SnSiO$_{4}$ in I$\bar{4}$, tetragonal, at 7.5 GPa / r²SCAN / lowest ω$_{opt}$(Γ) (< 0 if imaginary): 124.4 cm^-1 / average lattice thermal conductivity at 300 K: 4.030 W/m·K / phonon thermal conductivity κ$_{ph}$ in the plane normal to c at 300 K: 3.570 W/m·K / lattice contribution to the c-axis thermal conductivity at 300 K: 4.951 W/m·K / average κ$_{L}$ at 300 K (isotopically pure): 4.057 W/m·K
Y2AgIn3 in Pmm2 / r²SCAN / first-neighbor distance r(Ag–In): 2.75 angstrom / distance between nearest indium atoms: 2.87 angstrom / first-neighbor distance r(Y–In): 3.25 angstrom / first-neighbor distance r(Y–Ag): 3.28 angstrom
Ta$_{4}$Ir in I4/m, tetragonal / r²SCAN / absorptive part of the interband relative permittivity at 3 eV: 16 / absorptive part of the interband relative permittivity at 5 eV: 13
In$_{2}$Te$_{2}$Se in Cc, monoclinic, $\mathrm{Te_{In}}$, site 4a at 0.05 0.26 0.51 / r2SCAN+rVV10 with HSE06 band edges / 0–0 transition energy for electron capture starting from charge state 0: 0.83 eV / relaxation energy for electron capture in charge state 0: 0.39 eV / avg. phonon energy (e⁻ capture at q = 0): 15 meV / lower bound to the Huang-Rhys S factor for electron capture at a centre in charge state 0: 26.0 / classical barrier for electron capture by multiphonon emission at a center of charge 0: 0.12 eV / emission peak energy for radiative electron capture in charge state 0: 0.44 eV
TaW$_{3}$ in Cmcm, orthorhombic / vdW-DF-cx / DOS within ~0.2 eV of E$_{F}$: 0.369 states/eV per atom
Hf$_{3}$TaFe$_{8}$(20$\bar{2}$1) surface in P3m1, trigonal / r²SCAN / surface energy γ: 2.66 J/m²
Sr$_{2}$FeO$_{3}$ in Immm, orthorhombic / HSE / maximum absolute site-projected moment within Fe spheres: 3.40 μ_B; vs experiment: Sr2FeO3 (phase not stated): ordered moment 3.1 μB (for Fe)
ZrCu$_{4}$Al in P6/mmm, hexagonal / r²SCAN / σ$_{abs}$/V for a small spherical nanoparticle in water at λ = 400–700 nm: 20 μm²/μm³ / σ$_{abs}$/V for a small spherical nanoparticle in water at λ = 700–1350 nm: 4.7 μm²/μm³
NaBN$_{2}$H$_{6}$ in P2$_{1}$/c, monoclinic / r²SCAN / single-crystal elastic constant C11: 18.9 GPa / single-crystal elastic constant C12: 11.4 GPa / single-crystal elastic constant C13: 13.8 GPa / single-crystal elastic constant C22: 29.0 GPa / single-crystal elastic constant C23: 14.9 GPa / single-crystal elastic constant C33: 36.7 GPa
Sr2MgAu4Ge3 in P-4m2 / r²SCAN / reflectance dip wavelength: 430 nm / R$_{min}$ at the reflectivity dip: 46 %
Au$_{5}$InSb$_{2}$ in P2$_{1}$/m, monoclinic / r²SCAN / ρ × λ (worst axis): 23.8 ×10⁻¹⁶ Ω m²
SrMg$_{5}$Bi$_{4}$ in P$\bar{3}$m1, trigonal / r2SCAN+rVV10 / mean phonon frequency ⟨ω⟩ for Sr atoms: 101 cm^-1 / mean phonon frequency ⟨ω⟩ for Mg atoms: 190 cm^-1 / mean phonon frequency ⟨ω⟩ for Bi atoms: 71 cm^-1